compound	space group	method	ambipolar electron-hole mobility [cm² V⁻¹ s⁻¹]
ordered Ba₀.₅Ca₀.₅Br₂	P2/c	PBEsol, with HSE06's band energies	2.1